Compound, Space group, Method, Result
Ta8In2SnPbC4, Imm2, DFT (PBEsol), unit cell volume 496.1 Å³; number of atoms in the cell 32
YTi2Ge4, Immm, r2SCAN meta-GGA, unit cell volume 259.3 Å³; number of formula units Z 2
In5ScN6, P31m, GFN1-xTB (tight binding), unit cell volume 175.2 Å³; number of atoms in the cell 12; volume per atom 14.60 Å³
ZrSiSe, P4/nmm, r²SCAN+rVV10, unit cell volume 111.3 Å³; number of formula units Z 2; volume per atom 18.55 Å³
YZrSi2, Pmn2_1, r2SCAN meta-GGA, unit cell volume (8 atoms) 156.5 Å³
WRu2Zn, Fm-3m, r2SCAN meta-GGA, unit cell volume (Z = 4) 224.5 Å³
ZnZrIrNi, F-43m, SevenNet-l3i5 (machine-learned potential), unit cell volume (Z = 4) 247.0 Å³
V4IrAu, P4/mmm, DFT (PBEsol), unit cell volume (Z = 1) 82.86 Å³; volume per atom 13.81 Å³
V2PdAg2N, P-3m1, r2SCAN meta-GGA, unit cell volume (12 atoms) 161.6 Å³
Cd3HgS2Te2, P3m1, OFR2, unit cell volume 236.9 Å³; number of atoms in the cell 8; volume per atom 29.61 Å³
Hf3TiCN3, P4mm, r2SCAN meta-GGA, unit cell volume 91.13 Å³; number of atoms in the cell 8
SrAgAl5Ga, P4mm, r2SCAN meta-GGA, unit cell volume 161.6 Å³; number of formula units Z 1
Mn5Fe3N2, I4/mmm, r2SCAN meta-GGA, unit cell volume (20 atoms) 237.4 Å³
SrOs2O6, P-31m, r2SCAN meta-GGA, unit cell volume 126.2 Å³; number of atoms in the cell 9
AgCrS2, R3m, r2SCAN meta-GGA, unit cell volume (hexagonal axes) 219.8 Å³; number of atoms in the cell 12
ScCoSi, Pnma, r2SCAN meta-GGA, unit cell volume 356.2 Å³; number of formula units Z 8
Ta2CN, P3m1, DFT-LDA, unit cell volume 51.98 Å³; number of formula units Z 1
Sr2Al2O5, Immm, HSE06 hybrid DFT, unit cell volume 358.0 Å³; number of formula units Z 2; volume per atom 19.89 Å³
In3AlP2As2, P3m1, PBE0, unit cell volume 204.6 Å³; number of formula units Z 1; volume per atom 25.57 Å³
NaNSiO, R3m, WC, "unit cell volume (hexagonal axes, Z = 3) 195.4 Å³; volume per atom 16.29 Å³"
CaFe2I8, P-3m1, r2SCAN meta-GGA, unit cell volume 465.5 Å³; number of atoms in the cell 11; volume per atom 42.32 Å³
Y4InS3, I4/mmm, MS0, unit cell volume 375.6 Å³; number of atoms in the cell 16
C24H22O4, P-1, r²SCAN+rVV10, unit cell volume (50 atoms) 435.5 Å³
Ba2GeO4, I4/mmm, AM05, unit cell volume 205.9 Å³; number of formula units Z 2
Bi2In2S, R-3m, DFT-LDA, unit cell volume (hexagonal axes) 397.8 Å³; number of formula units Z 3
Cs2PbF6, P-3m1, DFT (PBEsol), unit cell volume 177.9 Å³; number of atoms in the cell 9; volume per atom 19.77 Å³
MnV5I12, C2/m, r²SCAN+U+rVV10, unit cell volume 1185 Å³; number of formula units Z 2
Mg2SbN3, C2/c, SevenNet-l3i5 (machine-learned potential), unit cell volume 315.8 Å³; number of atoms in the cell 24; volume per atom 13.16 Å³
CoNi4Cu3, Cmmm, DFT-LDA, unit cell volume (16 atoms) 165.4 Å³
K4Au2PBi, Amm2, HSE06 hybrid DFT, unit cell volume (Z = 2) 524.6 Å³
rutile SnO2, P42/mnm, PBE+D3(BJ), unit cell volume (6 atoms) 74.46 Å³; volume per atom 12.41 Å³
Y7Sc, Fm-3m, r2SCAN meta-GGA, unit cell volume (32 atoms) 1051 Å³; volume per atom 32.83 Å³